{"formula": "Sr6Bi3As", "sg": "P21/c", "xc": "r2SCAN+rVV10", "electron band mass [m_e]": 0.14}
{"formula": "ScTi3Rh4", "sg": "P4/mmm", "xc": "DFT-r2SCAN", "average Bader volume per Sc atom [Å3]": 9.7, "average Bader volume per Ti atom [Å3]": 9.7, "average Bader volume per Rh atom [Å3]": 20.6}
{"formula": "Rb3NiO2", "sg": "P42/mnm", "xc": "r2SCAN+rVV10", "spontaneous magnetization [T]": 0.083}
{"formula": "Mg2Si", "sg": "P4/nmm", "xc": "DFT-r2SCAN", "width of the hyperbolic frequency range [eV]": 0.12, "absorptive part ε_2 of the interband dielectric function averaged from 800 to 2500 nm": 2.4}
{"formula": "Zr2IrSi2", "sg": "C2/m", "xc": "DFT-r2SCAN", "average Bader charge of Zr [e]": 1.49, "average Bader charge of Ir [e]": -1.97, "average Bader charge of Si [e]": -0.51}
{"formula": "HgMg4S5", "sg": "I-4m2", "xc": "r2SCAN+D4", "electron band mass [m_e]": 0.32}
{"formula": "ScMoO4", "sg": "P-1", "xc": "DFT-r2SCAN", "theoretical E_P at the smallest direct gap [eV]": 0.19}
{"formula": "RhPtNiAl3", "sg": "P4mm", "case": "gallium substitutional on aluminum (Ga(Al)) (next to 6 Al, 4 Pt and 4 Rh), 1 in every 12 substituted", "xc": "DFT-r2SCAN", "a-axis length [Å]": 2.926, "cell parameter along the c axis [Å]": 9.230, "average of the 14 shortest interatomic distances from the doping site [Å]": 2.793, "lattice volume change on a per-atom basis [%]": 0.231}
{"formula": "NiIr2", "sg": "P-3m1", "xc": "DFT-r2SCAN", "400–700 nm absorption cross section per volume of a sphere in water in the small-particle limit [μm²/μm³]": 9.0, "700–1350 nm absorption cross section per volume of a sphere in water in the small-particle limit [μm²/μm³]": 1.7}
{"formula": "orthorhombic Cu2GeSe3", "case": "dilute boron substitutional on selenium (B(Se))", "xc": "DFT-r2SCAN", "remark": "with a chemical potential of -0.48 eV for the replaced atom", "solution energy relative to the elemental solute [eV]": 1.90}
{"formula": "K2H7P3O9", "sg": "P-1", "xc": "DFT-r2SCAN", "ΔE(VB1–VB2) [eV]": 0.00}
{"formula": "Ag2InAlSe4", "sg": "I-4", "xc": "DFT-PBEsol", "isotropic shear modulus μ (Hill approximation) [GPa]": 16.08, "Hill-averaged Young's modulus [GPa]": 44.14, "single-crystal elastic constant C11 [GPa]": 72.70, "single-crystal elastic constant C12 [GPa]": 51.51, "single-crystal elastic constant C13 [GPa]": 50.90}
{"formula": "BN(100) [F-43m] on a Gd2Ti2O7(100) [Fd-3m] substrate", "xc": "r2SCAN+rVV10", "work of separation [J m-2]": 3.09, "shortest interatomic distance across the interface [Å]": 1.43, "interface dipole Δ [eV]": 3.11}
{"formula": "MnGeO", "sg": "Pmn21", "xc": "DFT-r2SCAN", "site-projected magnetic moment of Mn [μ_B]": 3.67, "site-projected magnetic moment of Ge [μ_B]": -0.05, "site-projected magnetic moment of O [μ_B]": 0.06}
{"formula": "cubic double perovskite Sr2MnWO6", "xc": "r2SCAN+U", "ρ [g/cm³]": 6.48, "experimental value": "density 6.59 g/cm³ (cubic, (NH4)3FeF6 type, calculated from lattice constant)"}
{"formula": "SrMg2WN4", "sg": "Pmn21", "case": "electrons as charge carriers", "xc": "r2SCAN + spin-orbit coupling", "highest power factor normalised by the relaxation time at 300 K [×10¹⁰ W/(m K² s)]": 4.4, "highest power factor normalised by the relaxation time at 600 K [×10¹⁰ W/(m K² s)]": 11, "highest power factor normalised by the relaxation time at 900 K [×10¹⁰ W/(m K² s)]": 19}
{"formula": "KSr2Cd2Sb3", "sg": "Pnma", "xc": "r2SCAN+rVV10", "energy above the ground-state hull [meV per atom]": 0.0, "cohesive energy per atom [eV atom⁻¹]": 2.84, "ρ [g/cm³]": 5.31, "spin-orbit-corrected formation energy per atom [eV atom⁻¹]": -0.860}
{"formula": "Zn2SiS4", "sg": "I-42m", "xc": "AMSET without the carriers' screening of phonons (r2SCAN's bands fitted to HSE06's, with spin-orbit coupling)", "relative contribution of polar optical phonons to hole scattering in the pure crystal at 600 K [%]": 98, "best-to-worst-axis S²σ ratio at 600 K from AMSET, at the hole concentration that maximises the best-axis S²σ": 1.1, "maximum p-type power factor along the best axis at 600 K from AMSET [μW/(cm K²)]": 6.5, "AMSET electrical conductivity at 600 K for a hole concentration of 10¹⁹ cm⁻³ [S/cm]": 5, "AMSET carrier mobility at a p-type doping level of 10¹⁹ cm⁻³ and T = 600 K [cm2/V·s]": 3}
{"formula": "Hf3IrAu2Al3", "sg": "P-62m", "case": "(10-10)-oriented surface, t_film = 5.8 Å", "xc": "DFT (LDA)", "remark": "doubtful: it includes the strain energy of another functional's geometry", "specific surface energy [J m-2]": 2.38}
{"formula": "Hf2RhIr", "sg": "Cmcm", "xc": "DFT-r2SCAN", "unscreened Drude plasma energy [eV]": 3.67, "minimum unscreened ħω_p over polarizations [eV]": 1.86, "energy of the lowest-lying plasmon [eV]": 13.03, "α_s (opaque sample) [%]": 45, "T_vis of a 10 nm film [%]": 25, "width of the hyperbolic frequency range [eV]": 0.00}
{"formula": "Co2RhSi2", "sg": "P4/mbm", "xc": "DFT-r2SCAN", "product of resistivity and electron mean free path along the least favourable axis [×10⁻¹⁶ Ω m²]": 14.2}
{"formula": "rhombohedral WS2", "case": "2p core orbital of sulfur, reference: 2H-TaS2, in space group 194", "xc": "DFT-r2SCAN", "binding energy E_B (E_VBM = 0) [eV]": 162.10, "core-level shift (CLS) [eV]": 1.29, "initial-state component of the XPS chemical shift [eV]": 0.96, "relaxation contribution to the binding energy shift [eV]": 0.33}
{"formula": "BaSnSi3O9", "sg": "P-6c2", "case": "for T = 300 K", "xc": "DFT-r2SCAN", "phonon frequency below which 50% of the heat is carried for a grain size of 100 nm [cm^-1]": 81, "phonon frequency below which 90% of the heat is carried for a grain size of 100 nm [cm^-1]": 308}
{"formula": "NaPdPS4", "sg": "I4/mcm", "xc": "DFT-r2SCAN", "rms vibrational amplitude of sulfur in the c direction at 298 K [Å]": 0.104, "298 K rms displacement ⟨u_⊥c²⟩^(1/2) of sulfur atoms [Å]": 0.155}
{"formula": "SrPd4Ga6", "sg": "P-6m2", "xc": "DFT-r2SCAN", "strontium 4d density of states at the Fermi energy per eV per strontium atom": 0.28, "palladium 4d density of states at the Fermi energy per eV per palladium atom": 0.20, "gallium 4s density of states at the Fermi energy per eV per gallium atom": 0.078, "gallium 4p density of states at the Fermi energy per eV per gallium atom": 0.26}
{"formula": "AgInSn", "sg": "F-43m", "xc": "DFT-PBEsol", "lowest zone-centre optic mode frequency (negative when imaginary) [cm^-1]": 64.48}
{"formula": "BaErAgS3", "sg": "C2/m", "xc": "DFT-r2SCAN", "ρ [g/cm³]": 5.76, "E_compound − E_competing phases [meV per atom]": 11}
{"formula": "HfGe2F8", "sg": "C2/m", "xc": "r2SCAN+rVV10", "average Bader volume per Hf atom [Å3]": 9.8, "average Bader volume per Ge atom [Å3]": 17.1, "average Bader volume per F atom [Å3]": 15.0}
{"formula": "YNiSb(100) [F-43m] on a Ca4Sb2O(001) [I4/mmm] substrate", "xc": "r2SCAN+rVV10", "work of separation [J m-2]": 1.60, "shortest interatomic distance across the interface [Å]": 2.88, "interface dipole Δ [eV]": 0.995}
{"formula": "KBaMnO4", "sg": "Pnma", "case": "for T = 300 K", "xc": "r2SCAN+U", "lattice thermal conductivity κ_L [W/mK]": 0.74, "lattice contribution to thermal conductivity in the isotopically pure limit [W/mK]": 0.75, "lattice thermal conductivity including grain-boundary scattering (100 nm grains) [W/mK]": 0.70, "lattice thermal diffusivity [mm²/s]": 0.37, "heat capacity at constant volume (C_v) [MJ/(m³ K)]": 2.02, "heat-capacity-weighted anharmonic linewidth (% of frequency)": 7.4}
{"formula": "Li3BS3", "sg": "Pnma", "xc": "DFT-r2SCAN", "average Bader volume per Li atom [Å3]": 3.8, "average Bader volume per B atom [Å3]": 4.7, "average Bader volume per S atom [Å3]": 36.7}
{"formula": "TbAlB4", "sg": "Pbam", "xc": "DFT-r2SCAN", "remark": "4f moments left out", "net magnetization [μ_B/atom]": 0.00}